When 3C-silicon carbide is calculated with DFT (r2SCAN), the hole effective mass mh* harmonically averaged over directions is 0.477 m₀. As measured, it has a hole mass of 0.45 m_e (3C).